Calculated properties

* CaCuTeO$_{5}$ (#15): r²SCAN energy above the hull (EAH) 54 meV/atom, cohesive energy (E$_{coh}$) 4.42 eV per atom, theoretical density 5.17 g/cm3, SOC-corrected formation energy -1.602 eV per atom
* Rb$_{2}$TcI$_{4}$Br$_{2}$ (#12): r2SCAN+rVV10 energy above the hull (EAH) 2 meV/atom, cohesive energy (E$_{coh}$) 2.96 eV per atom, theoretical density 4.70 g/cm3, SOC-corrected formation energy -1.048 eV per atom
* SnTeS4 (C2/m): r2SCAN+rVV10 energy above the hull (EAH) 56 meV/atom, cohesive energy (E$_{coh}$) 3.25 eV per atom, theoretical density 4.32 g/cm3, SOC-corrected formation energy -0.194 eV per atom
* CuClF (#59): r2SCAN+U+rVV10 energy above the hull (EAH) 59 meV/atom, theoretical density 3.77 g/cm3
* La$_{6}$PuO$_{12}$ (#148): r2SCAN+U energy above the hull (EAH) 0.0 meV/atom, theoretical density 6.69 g/cm3
* α-Al$_{2}$S$_{3}$: r²SCAN energy above the hull (EAH) 0.0 meV/atom, cohesive energy (E$_{coh}$) 4.45 eV per atom, theoretical density 2.33 g/cm3 [lab value: cohesive energy 4.59 eV per atom (heats of formation), density 2.37 g/cm³]
* Rb$_{2}$Pu$_{2}$ZrTe$_{6}$ (#12): r2SCAN+rVV10 energy above the hull (EAH) 30 meV/atom, cohesive energy (E$_{coh}$) 4.05 eV per atom, theoretical density 5.81 g/cm3, SOC-corrected formation energy -1.294 eV per atom
* KEu(SeO$_{3}$)$_{2}$ (#15): r²SCAN energy above the hull (EAH) 0.0 meV/atom, cohesive energy (E$_{coh}$) 4.25 eV per atom, theoretical density 4.55 g/cm3
* GaUBr$_{5}$ (#15): r2SCAN+U energy above the hull (EAH) 148 meV/atom, theoretical density 4.34 g/cm3
* Rb$_{2}$KAsBr$_{6}$ (#225): r2SCAN+rVV10 energy above the hull (EAH) 76 meV/atom, cohesive energy (E$_{coh}$) 2.80 eV per atom, theoretical density 3.51 g/cm3
* Li$_{3}$CeY$_{2}$Se$_{6}$ (#12): r²SCAN energy above the hull (EAH) 2 meV/atom, cohesive energy (E$_{coh}$) 4.62 eV per atom, theoretical density 4.69 g/cm3
* Ca$_{2}$FeWO$_{6}$ (#1): r2SCAN+U energy above the hull (EAH) 26 meV/atom, theoretical density 5.75 g/cm3